{"compound": "BaV4O8", "space_group": "C2/m", "method": "r2SCAN+U", "remark": "has imaginary modes; without LO-TO splitting", "highest phonon wavenumber at q = 0 (without LO–TO splitting) [1/cm]": 649}
{"compound": "Ag4SnSb", "space_group": "P4/mmm", "system": "+1% (110) biaxial strain", "method": "HSE06 hybrid DFT", "remark": "doubtful: the k-mesh, or the interpolation on it, may be too coarse; without LO-TO splitting", "highest phonon wavenumber at q = 0 (without LO–TO splitting) [1/cm]": 139}
{"compound": "MgBeGe2P4", "space_group": "I-4", "system": "lattice parameters set to MgBeSi2P4 values", "method": "GGA-PBEsol", "remark": "without LO-TO splitting", "highest phonon wavenumber at q = 0 (without LO–TO splitting) [1/cm]": 574}
{"compound": "BaCoF4", "space_group": "Cc", "method": "PBEsol+U", "remark": "without LO-TO splitting", "highest phonon wavenumber at q = 0 (without LO–TO splitting) [1/cm]": 472}
{"compound": "Cd3Zn3S2Te4", "space_group": "Cm", "system": "+1% (001) biaxial strain", "method": "Stillinger-Weber (force field)", "remark": "without LO-TO splitting", "highest phonon wavenumber at q = 0 (without LO–TO splitting) [1/cm]": 395}
{"compound": "SrLi2Ag", "space_group": "Cmcm", "method": "HSE06 hybrid DFT", "remark": "without LO-TO splitting", "highest phonon wavenumber at q = 0 (without LO–TO splitting) [1/cm]": 305}
{"compound": "ScAu2Ga", "space_group": "Fm-3m", "method": "GGA-PBEsol", "remark": "without LO-TO splitting", "highest phonon wavenumber at q = 0 (without LO–TO splitting) [1/cm]": 202}
{"compound": "CsKBr2", "space_group": "R-3m", "system": "pressurized to 3 GPa", "method": "r2SCAN meta-GGA", "remark": "without LO-TO splitting", "highest phonon wavenumber at q = 0 (without LO–TO splitting) [1/cm]": 154}
{"compound": "PtCu2Al", "space_group": "F-43m", "method": "MACE-MPA-0 (machine-learned potential)", "remark": "without LO-TO splitting", "highest phonon wavenumber at q = 0 (without LO–TO splitting) [1/cm]": 260}
{"compound": "Sc2NiInO6", "space_group": "R3", "method": "CHGNet 0.3.0 (machine-learned potential)", "remark": "without LO-TO splitting", "highest phonon wavenumber at q = 0 (without LO–TO splitting) [1/cm]": 548}
{"compound": "CsNa2P", "space_group": "R-3m", "method": "GGA-PBEsol", "remark": "without LO-TO splitting", "highest phonon wavenumber at q = 0 (without LO–TO splitting) [1/cm]": 220}
{"compound": "CsKSe", "space_group": "P42/mmc", "method": "r2SCAN meta-GGA", "remark": "without LO-TO splitting", "highest phonon wavenumber at q = 0 (without LO–TO splitting) [1/cm]": 118}
{"compound": "GaAl2BN4", "space_group": "I-4", "system": "at 8 GPa", "method": "GGA-PBEsol", "remark": "without LO-TO splitting", "highest phonon wavenumber at q = 0 (without LO–TO splitting) [1/cm]": 821}
{"compound": "CsRb2TlCl4", "space_group": "P2/m", "method": "r2SCAN+rVV10", "remark": "without LO-TO splitting", "highest phonon wavenumber at q = 0 (without LO–TO splitting) [1/cm]": 157}
{"compound": "SnTe2S6", "space_group": "C2/m", "method": "r2SCAN+rVV10", "remark": "has imaginary modes; without LO-TO splitting", "highest phonon wavenumber at q = 0 (without LO–TO splitting) [1/cm]": 323}
{"compound": "SrMg4Sc", "space_group": "F-43m", "method": "WC", "remark": "without LO-TO splitting", "highest phonon wavenumber at q = 0 (without LO–TO splitting) [1/cm]": 335}
{"compound": "MoPtZn", "space_group": "P4mm", "method": "PET-OMAD-S (machine-learned potential)", "remark": "without LO-TO splitting", "highest phonon wavenumber at q = 0 (without LO–TO splitting) [1/cm]": 240}
{"compound": "Ba4PO", "space_group": "P2/m", "method": "MACE-MPA-0 (machine-learned potential)", "remark": "without LO-TO splitting", "highest phonon wavenumber at q = 0 (without LO–TO splitting) [1/cm]": 208}
{"compound": "AuGeBi", "space_group": "P3m1", "method": "r2SCAN meta-GGA", "remark": "without LO-TO splitting", "highest phonon wavenumber at q = 0 (without LO–TO splitting) [1/cm]": 159}
{"compound": "BaCa2Ag", "space_group": "P4/mmm", "method": "HSE06 hybrid DFT", "remark": "without LO-TO splitting", "highest phonon wavenumber at q = 0 (without LO–TO splitting) [1/cm]": 149}
{"compound": "Mg4FeO5", "space_group": "P-1", "method": "r2SCAN+U", "remark": "without LO-TO splitting", "highest phonon wavenumber at q = 0 (without LO–TO splitting) [1/cm]": 597}
{"compound": "CdBi2SiN4", "space_group": "I-42m", "system": "at 10 GPa", "method": "GGA-PBEsol", "remark": "without LO-TO splitting", "highest phonon wavenumber at q = 0 (without LO–TO splitting) [1/cm]": 783}
{"compound": "CN6O", "space_group": "Pnma", "system": "pressurized to 2 GPa", "method": "rVV10", "remark": "without LO-TO splitting", "highest phonon wavenumber at q = 0 (without LO–TO splitting) [1/cm]": 2190}
{"compound": "Ba3SrCa2S6", "space_group": "C2/m", "method": "r2SCAN+rVV10", "remark": "without LO-TO splitting", "highest phonon wavenumber at q = 0 (without LO–TO splitting) [1/cm]": 251}